Computed values

At the r2SCAN+rVV10 with HSE06 band edges level, Al4C3(0001) with a Ga(100) overlayer (remark: this method failed a lab check: a barrier's change between two metals on one substrate) shows an n-type SBH of 1.23 eV and a p-type SBH of 0.914 eV. At the r2SCAN+rVV10 with HSE06 band edges level, RbDyS2(10-14) on an Ag2BaS2(10-11) substrate (remark: 4f levels left out) shows a valence band discontinuity ΔE_v (positive if higher in RbDyS2) of -0.35 eV and a conduction band discontinuity ΔE_c (positive if higher in RbDyS2) of 0.80 eV. According to r2SCAN meta-GGA, Hf6Zn6N (Fd-3m) has a formation energy per atom of -0.55 eV per atom. According to r2SCAN meta-GGA, low-temperature monoclinic BaBiO3 (P21/c) (at 300 K) has an a-axis κ_ph within one 100 nm crystallite of 1.3 W m-1 K-1, a κ_L along b in a single 100 nm grain of 1.2 W m-1 K-1 and a lattice thermal conductivity κ_L of an individual 100 nm crystallite along the c axis of 1.1 W m-1 K-1. At the r2SCAN+rVV10 level, PbBiTe4 (P-3m1) shows an incompressibility of 33 GPa. According to r2SCAN meta-GGA, Sr2Pd6Sb (C2/m) has an average Sr Bader charge of 1.38 e, an average Pd Bader charge of -0.50 e and an average Sb Bader charge of 0.22 e. At the r2SCAN+rVV10 level, the Ti(0001)/Cu(110) interface, coincidence cell 4 shows a separation work of 4.12 J/m², a shortest distance across the interface of 2.52 angstrom and a Φ(Ti) − Φ(Cu) of 0.221 eV. At the r2SCAN meta-GGA level, Sr2AgAuO4 (C2/m) (at 300 K) shows a median mean free path Λ of thermal energy carriers of 23 nm, a median v_g (heat carriers) of 2.0 km s⁻¹ and a median heat-carrier lifetime of 13 ps. According to r2SCAN + SOC, C16H18O4 (P21/c) has a hole-band spin splitting of 0.00 meV, a valence-band linear Rashba/Dresselhaus spin-splitting coefficient of 0.00 eV Å, a conduction-band spin splitting of 0.00 meV and a spin-splitting coefficient α_CB of 0.00 eV Å. At the HSE06 hybrid DFT level, K2Mo3O10 (C2/c) shows a high-frequency relative permittivity of 3.03, an optical refractive index of 1.74, a birefringence Δn of 0.076, a sub-gap reflectivity R of 0.073 and an electronic polarizability α_e of 23.5 Å³ per formula unit. At the r2SCAN meta-GGA level, the 99Ru Mössbauer effect in Fr2NaRuF6 (Fm-3m) shows an isomer shift (IS) at the Ru site relative to Ru metal of -0.78 mm/s, an electric quadrupole interaction parameter eQV_zz for ruthenium of -1.82 mm/s, a principal component of the electric field gradient at the ruthenium site of -23.5 ×10²¹ V/m² and a quadrupole asymmetry parameter for ruthenium of 0.00. According to r2SCAN+rVV10, AgGaSe2 (P-4m2) has a shear elastic modulus of 16.8 GPa, a tensile modulus of 46.1 GPa, a negative ratio of transverse to axial strain of 0.37, a theoretical density of 5.70 g cm⁻³, a bulk modulus under hydrostatic loading of 60.6 GPa and a universal anisotropy of 1.2. When AgGaSe2 (chalcopyrite, I-42d) is measured, the density is 5.84 g/cm³ (X-ray) and the bulk modulus is 59.8 GPa. At the DFT-LDA level, Au substituting for Ni in Mg2Ni3B (R-3m) (1 in 12) (remark: doubtful: it includes the strain energy of another functional's geometry) shows an energy of substitution of 0.35 eV. At the GW (G0W0 from r2SCAN) level, CaLa2PtO6 (P21/c) shows a calculated minimum vertical gap between the valence and conduction bands of 4.43 eV, a quasiparticle renormalization factor Z at the VBM of 0.77, a quasiparticle residue at the bottom of the conduction band of 0.79, a calculated band gap including spin-orbit coupling of 4.32 eV and a calculated smallest direct gap including spin–orbit coupling (SOC) of 4.32 eV. At the r2SCAN meta-GGA level, CaLaPd (P21/c) shows a real part of the dielectric function at 633 nm of -5.5 and an imaginary part of the dielectric function at 633 nm of 12. According to r2SCAN meta-GGA, Cs2Nb4O11 (Imma) has a conduction-band effective mass along c of 1.7 m₀ and a m_e* along a of 3.3 m₀. According to HSE06+D3, ErH2(BH4) (Pban) (remark: 4f levels left out) has a calculated minimum vertical gap between the valence and conduction bands of 1.09 eV. At the DFT-LDA level, VHfS2Se2 (P-3m1) (remark: doubtful: it includes the strain energy of another functional's geometry) shows a formation energy per atom of -1.22 eV per atom. According to r2SCAN+U+rVV10 shifted to the HSE06 gap, V2WBr12 (C2/m) has a calculated absorption onset relative to the band gap of 0.23 eV, a photon energy hν at the 10 per micron onset of direct absorption of 2.18 eV, a linear absorption coefficient (direct transitions, 589 nm) of 4.7 per μm and an ideal solar conversion efficiency of a 0.5 micron thick PV cell without phonon-assisted absorption of 23.1 %. According to HSE06 hybrid DFT, Co2Al5 (P63/mmc) has an a of 7.586 angstrom and a c-axis lattice parameter of 7.519 angstrom. Experiment gives Co2Al5 (P63/mmc) a = 7.68 Å (hP28). According to r2SCAN meta-GGA, Co5Ni6Rh (Cmmm) has a formation energy per atom of -0.01 eV per atom. At the r2SCAN+rVV10 level, a-SiO2-CaO-ZrO2 (29 mol% CaO and 9 mol% ZrO2, balance SiO2) (remark: a learned potential made the glass) shows a mass per unit volume of 2.79 g cm⁻³. According to r2SCAN+rVV10, Rb2Ac2USe6 (C2/m) has a DOS effective mass m_d* of the conduction band of 11 m₀, an effective DOS N_c (T = 300 K) of 8.8e+20 cm^-3, a separation between the lowest conduction band and the next one of the same spin of 0.11 eV, a hole density-of-states effective mass of 16 m₀, a valence-band effective DOS at 300 K of 1.6e+21 cm^-3 and an E(VB) − E(VB−1) in the spin channel of the valence-band maximum of 0.01 eV. According to DFT (PBEsol), Zr4B4BiS (P-6m2) has an incompressibility of 170 GPa.